Calculated properties

crystal	space group	case	method	remark	defect formation energy [eV]
HfZr3Ta2N6	Cm	neutral Hf-on-Ta antisite (site 1 of 2), 36-atom cell, from the pure elements	hybrid DFT (HSE06)	doubtful: it includes the strain energy of another functional's geometry	-1.2